Simulation summary

Crystal, Symmetry, Method, Incompressibility [GPa]
monoclinic SrCdP4O12, "P2_1/c, monoclinic", DFT (r2SCAN), 52
rhombohedral Na3Sc8Zr3S16, "R3m, rhombohedral", DFT (PBEsol), 64
orthorhombic NbPd2Pt, "Pmmn, orthorhombic", DFT (r2SCAN), 228
tetragonal ordered Ta7W0.5Mo0.5, "P4/mmm, tetragonal", DFT (r2SCAN), 213
rhombohedral ZnReF6, "R-3, rhombohedral", DFT (r2SCAN), 29
CoScO3, Pnma, DFT (r2SCAN), 239
tetragonal VCrPd6, "P4/mmm, tetragonal", DFT (r2SCAN), 174
monoclinic Y4RuAu, "C2/c, monoclinic", DFT (r2SCAN), 60
monoclinic RbSnS4, "P2_1/c, monoclinic", r2SCAN+rVV10, 22
rhombohedral NaSc2Ti6Mo2N11, "R-3m, rhombohedral", DFT (r2SCAN), 233
tetragonal ScFeIn5, "P4/mmm, tetragonal", DFT (r2SCAN), 68
CoMn2RuN4, P1, DFT (r2SCAN), 119